Calculations on intermetallic Y2PdAu3Al4 in P-4m2, #115 with r2SCAN meta-GGA yield an ε_2^inter(3 eV) of 8.2 and an ε_2^inter(5 eV) of 7.3.

Calculations on NaNi2CoO6 (sodium nickel cobalt oxide) in Cm, #8 with r²SCAN+U+rVV10 yield a mean atomic volume of 11.1 A^3/atom.